crystal  symmetry  theory  result
aluminum thiophosphate  I4̄, tetragonal  rev-vdW-DF2  cell volume V 263.6 Å³; number of formula units Z 2
YCoO3  R-3c  CHGNet 0.3.0 (machine-learned potential)  cell volume V (hexagonal axes, Z = 6) 322.3 Å³